Computed values

| crystal | symmetry | system | functional | remark | result | experimental value |
|---|---|---|---|---|---|---|
| Ni₇₁W₂₀Fe₉ metallic glass (at.%) | - | - | DFT (r2SCAN) | a learned potential made the glass | mass per unit volume 11.740 g cm⁻³; mean coordination 12.27; average bond length 2.546 Å; formation energy relative to the pure elements 0.134 eV atom⁻¹ | - |
| Pbam Y4C5(010) on Pm-3m TiRu(111) | - | - | r²SCAN+rVV10 | - | work of separation 3.86 J/m^2; shortest nearest-neighbour distance across the interface 1.93 Å; work function of Y₄C₅ minus that of TiRu -1.31 eV | - |
| Y₅Pt₂Ag | I4/mcm, tetragonal | - | DFT (r2SCAN) | - | calculated Eg 0.00 eV | - |
| MnCoAsF | P4/nmm, tetragonal | - | r²SCAN+rVV10 | - | maximum local moment m_max 4.20 Bohr magnetons; magnetisation μ0M 0.00 T; magnitude of the spin polarisation P at the Fermi energy 0.00 %; lowest energy among non-FM spin configurations, referenced to FM -11 meV per magnetic atom | - |
| BaCa₂RuO₅ | Immm, orthorhombic | - | DFT (r2SCAN) | - | formation enthalpy -2.55 eV atom⁻¹ | - |
| RuAsTe | P2₁/c, monoclinic | ruthenium vacancy, at the allowed chemical potentials that minimize its formation energy | r²SCAN with HSE06 band edges | further charges may be stable | formation energy ΔEf with the Fermi level at the center of the bandgap 2.06 eV | - |
| CoNiAg14 | Cmmm | - | DFT (r2SCAN) | - | net magnetization 0.12 Bohr magnetons per atom | - |
| YPt₃Ge | P4mm, tetragonal | - | DFT (r2SCAN) | - | B0 132 GPa | - |
| LaMn₂Ga₂ | I4/mmm, tetragonal | - | PET-OMat-S (machine-learned potential) | not the ground state | Voigt–Reuss–Hill shear modulus 27.60 GPa; isotropic Young's modulus in the Voigt–Reuss–Hill (VRH) scheme 69.03 GPa; single-crystal elastic constant C11 61.89 GPa; single-crystal elastic constant C12 24.57 GPa; single-crystal elastic constant C13 46.85 GPa; single-crystal elastic constant C33 84.16 GPa | - |
| AgSbTeO6 | P-31c | - | DFT (r2SCAN) | - | highest longitudinal-optic (LO) polar mode frequency 678 cm-1 | - |
| Ga₂Sb₂SeSTe₄ | P2/m, monoclinic | - | r²SCAN+D3(BJ) | - | formation enthalpy -0.22 eV atom⁻¹ | - |
| BaCa2MgCu | P4/mmm | - | DFT (r2SCAN) | - | bulk resistivity times mean free path along the axis where the product is largest 28.7 ×10⁻¹⁶ Ω m²; spin polarization P of the electric current -18 % | - |
| Na2S3 | C2/c | - | DFT (r2SCAN) | - | sodium electric field gradient (Vzz) 0.69 ×10²¹ V/m²; asymmetry parameter η of the Na EFG tensor 0.15; magnitude of e²qQ/h at the Na site 1.73 MHz; max. NQR freq. (Na) 0.868 MHz | - |
| Tl2CaMnBr6 | R-3 | - | r²SCAN+U+rVV10 | - | VBM-referenced center of mass of the occupied Br 4p partial DOS -1.57 eV | - |
| MoSeS | P-6m2 | - | r²SCAN+rVV10 shifted to the HSE06 gap | - | n⊥c (λ = 589 nm) 5.15; refractive index nc at 589 nm 3.38 | - |
| film of P3̄m1 TiSe₂(0001) on Pnnm FeAs₂(001) | - | - | r²SCAN+rVV10 | - | shortest nearest-neighbour distance across the interface 2.37 Å; interface dipole 0.885 eV | - |
| Mg₂RhZn₆ | P3̄m1, trigonal | - | DFT (r2SCAN) | - | free-carrier plasma energy without interband screening 5.64 eV; smallest principal Drude plasma energy ħω_p 5.22 eV; lowest plasmon energy 12.89 eV; plasmonic quality factor −ε1/ε2 at 633 nm 0.76; solar absorptivity of the opaque material 27 %; visible light transmittance of a 10 nm film 23 % | - |
| Ti₄Ga₃C₆ | P6₃/mmc, hexagonal | - | DFT (r2SCAN) | - | formation enthalpy -0.35 eV atom⁻¹ | - |
| Sr2Ag3Zn4In | P-4m2 | - | DFT (r2SCAN) | - | n(In 5p) per atom summed over filled states 3.3; EF-referenced center of mass of the occupied In 5p partial DOS -2.36 eV | - |
| C₈H₆O₄S₂W | P1̄, triclinic | external pressure of 3 GPa | optB86b-vdW | - | electron band mass 3.05 m_e | - |
| Mg₄Ag₁₅Ga | P4/mmm, tetragonal | - | DFT (r2SCAN) | - | gallium electric field gradient (Vzz) -0.89 ×10²¹ V/m²; asymmetry parameter η of the Ga EFG tensor 0.00; magnitude of e²qQ/h at the Ga site 3.66 MHz; max. NQR freq. (Ga) 1.83 MHz | - |
| rock-salt silver chloride | Fm3̄m, cubic | - | DFT (r2SCAN) | - | ε(0) 11.0 | static permittivity = 12.3 (cerargyrite) |
| RbLiSi₂O₅ | P2₁, monoclinic | - | DFT (r2SCAN) | - | mean Bader basin volume V_Bader of Rb 25.7 Å³; mean Bader basin volume V_Bader of Li 3.0 Å³; mean Bader basin volume V_Bader of Si 2.8 Å³; mean Bader basin volume V_Bader of O 17.5 Å³ | - |
| Y₃Sb₂Te | P3̄m1, trigonal | - | r²SCAN+rVV10 | - | electronic density of states N(EF) with SO coupling 0.28 per eV per atom | - |
| Te₂O₃F₂ | P1̄, triclinic | tellurium self-interstitial | hybrid DFT (HSE06) | - | (0/−1) thermodynamic transition level above the valence band edge 3.49 eV; (0/−1) thermodynamic transition level below the conduction band edge 1.17 eV; (−1/−2) thermodynamic transition level above the valence band edge 3.70 eV; (−1/−2) thermodynamic transition level below the conduction band edge 0.96 eV; (−2/−3) thermodynamic transition level above the valence band edge 3.76 eV; (−2/−3) thermodynamic transition level below the conduction band edge 0.89 eV | - |
| Hf₂RuOs | Fm3̄m, cubic | (331)-oriented surface | DFT (r2SCAN) | - | workfunction 4.11 eV | - |
| Hf₂NbCo₂ | Immm, orthorhombic | - | DFT (r2SCAN) | - | absorption cross section per unit volume of a small sphere in water from 400 to 700 nm 12 μm²/μm³; absorption cross section per unit volume of a small sphere in water from 700 to 1350 nm 3.6 μm²/μm³ | - |
| TiCu | Pmmm, orthorhombic | in the TiIr lattice | HISS | - | net magnetization 0.66 Bohr magnetons per atom | - |
| SrCaZnBi₂ | Cmc2₁, orthorhombic | single Ca ↔ Sr site swap, charge: 0 | r²SCAN+rVV10 | - | antisite pair formation energy (nearby sites) 0.43 eV | - |
| CoGa2IrO8 | Cmmm | - | r²SCAN+U | - | free-carrier plasma frequency 1.16 eV; r.m.s. Fermi speed 1.40 ×10⁵ m/s; product of resistivity and mean free path 54.6 ×10⁻¹⁶ Ω m²; minimum unscreened plasma frequency 0.81 eV; max. plasma freq. 1.45 eV; resistivity–mean free path product along the best axis 39.2 ×10⁻¹⁶ Ω m² | - |
| CaMg2P2 | P-3m1 | - | DFT (r2SCAN) | - | vibrational contribution to the free energy at 50 K 44 meV/atom; vibrational contribution to the free energy at 100 K 42 meV/atom; vibrational contribution to the free energy at 200 K 30 meV/atom; vibrational contribution to the free energy at 298 K 9 meV/atom; vibrational contribution to the free energy at 600 K -98 meV/atom; vibrational contribution to the free energy at 1000 K -297 meV/atom | - |
| AgCuIn2S4 | I-4 | - | DFT (r2SCAN) | - | root-mean-square displacement of Ag along one axis at 298 K 0.165 Å; root-mean-square displacement of Cu along one axis at 298 K 0.142 Å; root-mean-square displacement of In along one axis at 298 K 0.112 Å; root-mean-square displacement of S along one axis at 298 K 0.112 Å | - |